Compound & Symmetry & Theory & Remark & Result \\
\hline
(NH$_{4}$)$_{3}$CuAl$_{4}$(NH$_{3}$)F$_{16}$ & P1, no. 1 & r2SCAN+rVV10 & - & self-trapping energy for holes 1.59 eV; single-particle level of the hole polaron measured from the VBM 3.53 eV \\
cristobalite-type boron arsenate & - & DFT (r2SCAN) & - & self-trapping energy for holes 0.92 eV; single-particle level of the hole polaron measured from the VBM 2.37 eV \\
BiAlTeO6 & P312 & DFT (r2SCAN) & no self-trapped carrier was found & self-trapping energy for holes 0.00 eV \\
GaAl$_{2}$N$_{3}$ & Cmc2$_{1}$, no. 36 & DFT (r2SCAN) & no self-trapped carrier was found & self-trapping energy for holes 0.00 eV \\
lanthanum vanadate (LaVO$_{4}$) & P2$_{1}$/c, no. 14 & DFT (r2SCAN) & - & self-trapping energy for holes 0.47 eV; single-particle level of the hole polaron measured from the VBM 1.62 eV \\
KBaSnTaO$_{6}$ & F$\bar{4}$3m, no. 216 & DFT (r2SCAN) & - & self-trapping energy for holes 0.39 eV; single-particle level of the hole polaron measured from the VBM 1.38 eV \\
YThO3I & P4/nmm & r2SCAN+rVV10 & - & self-trapping energy for holes 0.39 eV; single-particle level of the hole polaron measured from the VBM 0.99 eV \\
hafnium germanate (HfGeO$_{4}$) & I4$_{1}$/a, no. 88 & DFT (r2SCAN) & - & self-trapping energy for holes 0.50 eV; single-particle level of the hole polaron measured from the VBM 1.58 eV \\